Computed values

ZnWO4 in P2/c; vdW-DF2; unit cell volume: 143.4 Å³; number of formula units Z: 2
CoPt₃Te₈ in C2/m; r2SCAN+rVV10; unit cell volume: 586.3 Å³; number of formula units Z: 2; volume per atom: 24.43 Å³
PtAl₇ in C2/m; EAM (force field); unit cell volume (Z = 2): 251.2 Å³
LiNbSe₃ in P4mm; MACE-MPA-0 (machine-learned potential); unit cell volume: 151.6 Å³; number of formula units Z: 1
Mg₂ZnSe₂S in Cmc2₁; r²SCAN; unit cell volume (24 atoms): 570.8 Å³
antiperovskite Ni₃InN; GGA-PBEsol; unit cell volume (Z = 1): 55.70 Å³
HfGeSi₂O₈ in Pmmm; GGA-PBE; unit cell volume: 117.2 Å³; number of atoms in the cell: 12; volume per atom: 9.771 Å³
AcKSe₂ in R3̄m; optB88-vdW; unit cell volume (hexagonal axes): 410.8 Å³; number of atoms in the cell: 12; volume per atom: 34.23 Å³